Simulation summary

Q: What does DFT (r2SCAN) give for orthorhombic BaMn2O4(O2)2 [Fddd]?
A: The nearest-neighbour O–O distance is 1.31 Å, the d_NN(Mn–O) is 1.84 Å and the d_NN(Ba–O) is 2.69 Å.

Task: estimate the DFT (r2SCAN) result for rhombohedral La6CoRhIr2 [R3].
Answer: d_NN(La–Co) 2.78 Å, d_NN(La–Ir) 2.87 Å and d_NN(La–Rh) 2.90 Å

Q: What does r2SCAN+rVV10 give for orthorhombic C5H5NO5S [P212121]?
A: The d_NN(C–H) is 1.08 Å, the d_NN(C–O) is 1.20 Å, the d_NN(O–S) is 1.43 Å and the d_NN(C–N) is 1.47 Å.

Task: estimate the r2SCAN+rVV10 result for triclinic BaH2S8 [P-1].
Answer: d_NN(H–S) 1.36 Å, nearest-neighbour S–S distance 2.06 Å and d_NN(Ba–S) 3.16 Å

Q: What does DFT (r2SCAN) give for trigonal Co2Si3 [P-3m1]?
A: The d_NN(Co–Si) is 2.25 Å.

Task: estimate the DFT (r2SCAN) result for ZrAu3 [Pmmn].
Answer: nearest-neighbour Au–Au distance 2.87 Å and d_NN(Zr–Au) 2.89 Å

Q: What does DFT (r2SCAN) give for La3Ir2PdSn3 [P-62m]?
A: The d_NN(Pd–Sn) is 2.84 Å, the d_NN(Ir–Sn) is 2.89 Å and the d_NN(La–Ir) is 3.10 Å.

Q: What does DFT (r2SCAN) give for trigonal Fr3Cm(PO4)2 [P-3m1]?
A: The d_NN(P–O) is 1.53 Å, the d_NN(Cm–O) is 2.35 Å and the d_NN(Fr–O) is 3.04 Å.

Q: What does DFT (r2SCAN) give for CsCl-type SmTl?
A: The d_NN(Sm–Tl) is 3.32 Å.

Task: estimate the r2SCAN+U result for orthorhombic MnVSb2O8 [Cmmm].
Answer: d_NN(Mn–O) 1.96 Å, d_NN(Sb–O) 1.97 Å and d_NN(V–O) 2.00 Å

Q: What does DFT (r2SCAN) give for orthorhombic YCoSi2 [Cmcm]?
A: The d_NN(Co–Si) is 2.20 Å and the d_NN(Y–Si) is 3.01 Å.

Q: What does DFT (r2SCAN) give for Cs2ZnOs(CN)6 [Fm-3m]?
A: The d_NN(C–N) is 1.17 Å, the d_NN(Os–C) is 2.02 Å, the d_NN(Zn–N) is 2.12 Å and the d_NN(Cs–N) is 3.79 Å.